DFT results

We ran DFT-r2SCAN on Mg2PdZn5 intermetallic [I4/mmm] and found that its 400–700 nm absorption cross section per volume of a sphere in water in the small-particle limit is 11 μm²/μm³ and its 700–1350 nm absorption cross section per volume of a sphere in water in the small-particle limit is 1.9 μm²/μm³.
When BaMgAgZn2 intermetallic [Imm2] is calculated with DFT-r2SCAN, the 400–700 nm absorption cross section per volume of a sphere in water in the small-particle limit is 24 μm²/μm³ and the 700–1350 nm absorption cross section per volume of a sphere in water in the small-particle limit is 3.4 μm²/μm³.
When Zn6Ga5 intermetallic [C2/m] is calculated with DFT-r2SCAN, the 400–700 nm absorption cross section per volume of a sphere in water in the small-particle limit is 4.0 μm²/μm³ and the 700–1350 nm absorption cross section per volume of a sphere in water in the small-particle limit is 1.3 μm²/μm³.
We ran DFT-r2SCAN on PaCu4Al2 intermetallic [I4/mmm] and found that its 400–700 nm absorption cross section per volume of a sphere in water in the small-particle limit is 13 μm²/μm³ and its 700–1350 nm absorption cross section per volume of a sphere in water in the small-particle limit is 4.2 μm²/μm³.
When Ag4InGa3 intermetallic [Imm2] is calculated with DFT-r2SCAN, the 400–700 nm absorption cross section per volume of a sphere in water in the small-particle limit is 9.5 μm²/μm³ and the 700–1350 nm absorption cross section per volume of a sphere in water in the small-particle limit is 2.3 μm²/μm³.
We ran DFT-r2SCAN on YHfN2 (yttrium hafnium nitride) [R-3m] and found that its 400–700 nm absorption cross section per volume of a sphere in water in the small-particle limit is 46 μm²/μm³ and its 700–1350 nm absorption cross section per volume of a sphere in water in the small-particle limit is 2.9 μm²/μm³.
We ran r²SCAN+rVV10 on Ba4AsOTe [Cmcm] and found that its 400–700 nm absorption cross section per volume of a sphere in water in the small-particle limit is 8.6 μm²/μm³ and its 700–1350 nm absorption cross section per volume of a sphere in water in the small-particle limit is 12 μm²/μm³.
We ran DFT-r2SCAN on CaZrZn2 [P4/mmm] and found that its 400–700 nm absorption cross section per volume of a sphere in water in the small-particle limit is 18 μm²/μm³ and its 700–1350 nm absorption cross section per volume of a sphere in water in the small-particle limit is 5.7 μm²/μm³.
When MoPt2Ge3 [Pmc21] is calculated with DFT-r2SCAN, the 400–700 nm absorption cross section per volume of a sphere in water in the small-particle limit is 9.1 μm²/μm³ and the 700–1350 nm absorption cross section per volume of a sphere in water in the small-particle limit is 3.6 μm²/μm³.
When Au6SiBi2 [Fm-3m] is calculated with DFT-r2SCAN, the 400–700 nm absorption cross section per volume of a sphere in water in the small-particle limit is 14 μm²/μm³ and the 700–1350 nm absorption cross section per volume of a sphere in water in the small-particle limit is 4.4 μm²/μm³.
We ran DFT-r2SCAN on Ba3Au2Zn intermetallic [P4/mmm] and found that its 400–700 nm absorption cross section per volume of a sphere in water in the small-particle limit is 41 μm²/μm³ and its 700–1350 nm absorption cross section per volume of a sphere in water in the small-particle limit is 11 μm²/μm³.
When Hf2Pd2Cu2InGa [P-4m2] is calculated with DFT-r2SCAN, the 400–700 nm absorption cross section per volume of a sphere in water in the small-particle limit is 16 μm²/μm³ and the 700–1350 nm absorption cross section per volume of a sphere in water in the small-particle limit is 4.9 μm²/μm³.
We ran DFT-r2SCAN on SrLaPt intermetallic [P4/mmm] and found that its 400–700 nm absorption cross section per volume of a sphere in water in the small-particle limit is 32 μm²/μm³ and its 700–1350 nm absorption cross section per volume of a sphere in water in the small-particle limit is 6.2 μm²/μm³.
We ran DFT-r2SCAN on BaRhIn intermetallic [C2/m] and found that its 400–700 nm absorption cross section per volume of a sphere in water in the small-particle limit is 23 μm²/μm³ and its 700–1350 nm absorption cross section per volume of a sphere in water in the small-particle limit is 5.8 μm²/μm³.
When Na6CdGe2 [C2/m] is calculated with DFT-r2SCAN, the 400–700 nm absorption cross section per volume of a sphere in water in the small-particle limit is 17 μm²/μm³ and the 700–1350 nm absorption cross section per volume of a sphere in water in the small-particle limit is 3.6 μm²/μm³.
When Sr2NiAgAs2 (strontium nickel silver arsenide) [P-6m2] is calculated with DFT-r2SCAN, the 400–700 nm absorption cross section per volume of a sphere in water in the small-particle limit is 13 μm²/μm³ and the 700–1350 nm absorption cross section per volume of a sphere in water in the small-particle limit is 11 μm²/μm³.
When SrPdCu intermetallic [Imma] is calculated with DFT-r2SCAN, the 400–700 nm absorption cross section per volume of a sphere in water in the small-particle limit is 23 μm²/μm³ and the 700–1350 nm absorption cross section per volume of a sphere in water in the small-particle limit is 5.4 μm²/μm³.
We ran DFT-r2SCAN on CoNiP [F-43m] and found that its 400–700 nm absorption cross section per volume of a sphere in water in the small-particle limit is 19 μm²/μm³ and its 700–1350 nm absorption cross section per volume of a sphere in water in the small-particle limit is 5.2 μm²/μm³.
We ran DFT-r2SCAN on MgAu8Zn2 intermetallic [C2/m] and found that its 400–700 nm absorption cross section per volume of a sphere in water in the small-particle limit is 23 μm²/μm³ and its 700–1350 nm absorption cross section per volume of a sphere in water in the small-particle limit is 2.0 μm²/μm³.
We ran DFT-r2SCAN on MgIn2 intermetallic [Cmcm] and found that its 400–700 nm absorption cross section per volume of a sphere in water in the small-particle limit is 3.6 μm²/μm³ and its 700–1350 nm absorption cross section per volume of a sphere in water in the small-particle limit is 1.1 μm²/μm³.
When Hf3TaGa2 intermetallic [Fmm2] is calculated with DFT-r2SCAN, the 400–700 nm absorption cross section per volume of a sphere in water in the small-particle limit is 14 μm²/μm³ and the 700–1350 nm absorption cross section per volume of a sphere in water in the small-particle limit is 6.0 μm²/μm³.
We ran DFT-r2SCAN on Mo3As7 (molybdenum arsenide) [Im-3m] and found that its 400–700 nm absorption cross section per volume of a sphere in water in the small-particle limit is 5.6 μm²/μm³ and its 700–1350 nm absorption cross section per volume of a sphere in water in the small-particle limit is 4.2 μm²/μm³.
We ran DFT-r2SCAN on Ca2AuAl intermetallic [Amm2] and found that its 400–700 nm absorption cross section per volume of a sphere in water in the small-particle limit is 42 μm²/μm³ and its 700–1350 nm absorption cross section per volume of a sphere in water in the small-particle limit is 5.2 μm²/μm³.
We ran DFT-r2SCAN on Mn3Ni9Ga3Al intermetallic [Pm-3m] and found that its 400–700 nm absorption cross section per volume of a sphere in water in the small-particle limit is 19 μm²/μm³ and its 700–1350 nm absorption cross section per volume of a sphere in water in the small-particle limit is 8.2 μm²/μm³.